Calculated properties

DFT (PBE) gives monoclinic Y₂Sc₃AlN₆ (Cm) a unit cell volume (24 atoms) of 292.8 Å³. CHGNet 0.3.0 (machine-learned potential) predicts that monoclinic TaNiPt (C2/m) has a cell volume (24 atoms) of 356.1 Å³. r2SCAN meta-GGA predicts that tetragonal potassium magnesium chloride (P4/mbm) has a unit cell volume of 241.5 Å³, a number of atoms in the cell of 10 and a volume per atom of 24.15 Å³. r2SCAN+rVV10 predicts that monoclinic UZrS₄ (C2/m) has a cell volume V of 302.6 Å³ and a number of atoms in the cell of 12. MS1 predicts that tetragonal Mn₆ZnSnN₂ (P4/mmm) (remark: doubtful) has a unit cell volume of 125.2 Å³ and a number of formula units Z of 1. r2SCAN+U gives Mn2O(BO3) (P21/c) a cell volume V of 288.7 Å³ and a number of atoms in the cell of 28. PBE+D3(BJ) predicts that tetragonal SnCuO₂ (P4mm) has a cell volume V (Z = 1) of 61.15 Å³. DFT (PBEsol) predicts that orthorhombic RbCsMgBr₃Cl (Imm2) has a unit-cell volume of 461.9 Å³ and a number of formula units Z of 2.